DFT results

YCu5O4 (No. 164) by r²SCAN => net moment 0.00 μB/formula unit
Nb3VO8 (Pm) by GGA-PBEsol (remark: another spin order may be lower) => magnetic moment 1.92 μB/formula unit
Bi3TeSe6 (No. 11) by r2SCAN+rVV10 => total magnetic moment 0.00 μB per formula unit
Zr2Pt (No. 227) by r²SCAN => total magnetic moment 0.00 μB/formula unit
Ta3VC3 (No. 160) by r2SCAN+rVV10 => net magnetisation 0.00 μB per formula unit
NpNi5 (No. 191) by r²SCAN => total magnetic moment 1.83 μB per formula unit
NiAs-type CuSn by r²SCAN => magnetic moment 0.00 μB per formula unit
VCo2Sn (Fm-3m) by GGA-PBEsol => magnetic moment 2.96 μB/formula unit
RhPd4Pt3 (No. 25) by r²SCAN => magnetic moment 3.90 μB per formula unit
Sr2Mg7As6 (P-3m1) by r2SCAN+rVV10 => net moment 0.00 μB/formula unit
CeMnH4 (No. 63) by r²SCAN (remark: the magnetic order is undecided) => net magnetic moment 0.00 μB/formula unit
Cu3TaTeSeS2 (No. 8) by HSEsol => magnetic moment 0.00 μB/formula unit
Ni2CrSe4 (No. 2) by r²SCAN => net moment 0.00 μB/formula unit
Ca2ScTaO6 (P21/c) by r²SCAN => net magnetisation 0.00 μB per formula unit
Eu4AgAs (No. 65) by rVV10 (remark: another spin order may be lower) => net moment per formula unit 29.38 μB
VPtSe2Te2 (No. 164) by LDA (VWN) (remark: another spin order may be lower) => total spin moment 1.00 μB/formula unit